DFT results

orthorhombic LiBC₂ in #63 / r2SCAN / net magnetization: 0.00 μB/atom
monoclinic YInSiO₅ in #15 / r2SCAN / net magnetization: 0.00 μB/atom
Ca2La2S5 in C2/m / PBE / net magnetization: 0.00 μB/atom
tetragonal LuZn₂Al₂ in #139 / r2SCAN / net magnetization: 0.00 μB/atom
cubic MnS₂ in #227 / r2SCAN / net magnetization: 1.00 μB/atom
hexagonal TcBr₃ in #193 / r2SCAN+rVV10 / net magnetization: 0.00 μB/atom
orthorhombic YOBr₃ in #36 / r2SCAN+rVV10 / net magnetization: 0.00 μB/atom
NaNbS3 in Pna21 / r2SCAN+rVV10 / net magnetization: 0.00 μB/atom
AgAuO2 in P21/c / HSE06 / net magnetization: 0.00 μB/atom
cubic ReP₂H₈Br₆ in #225 / r2SCAN+rVV10 / net magnetization: 0.00 μB/atom
Li2SiS3 in Cmc21 / r2SCAN / net magnetization: 0.00 μB/atom
Ni3Al4 in P4/mmm / PBE / net magnetization: 0.00 μB/atom
CrVO4-type TiPO₄ / r2SCAN+rVV10 / net magnetization: 0.00 μB/atom
tetragonal Li₂Ca₄Si₂O₉ in #121 / r2SCAN / net magnetization: 0.00 μB/atom
ilmenite AgSbO3 in R-3 / r2SCAN+rVV10 / net magnetization: 0.00 μB/atom
CoCl₂, two-dimensional crystal, parallel-stacked bilayer, Cl on top of Cl / rev-vdW-DF2 / net magnetization: 1.00 μB/atom
trigonal Ti₃Be₂B₄C₂ in #164 / r2SCAN / net magnetization: 0.00 μB/atom
tetragonal NaRuSn₄ in #140 / r2SCAN / net magnetization: 0.00 μB/atom
rhombohedral LiAgReI₆ in #146 / rev-vdW-DF2 / net magnetization: 0.33 μB/atom
tetragonal RaPa₂O₆ in #123 / r2SCAN / net magnetization: 0.00 μB/atom
orthorhombic NaOH·2H₂O in #38 / r2SCAN+rVV10 / net magnetization: 0.00 μB/atom
tetragonal BaBe₂SiP in #107 / PBEsol / net magnetization: 0.00 μB/atom
ThAl3 in P63/mmc / r2SCAN / net magnetization: 0.00 μB/atom
trigonal PdTe₅Se₃ in #156 / r2SCAN+rVV10 / net magnetization: 0.00 μB/atom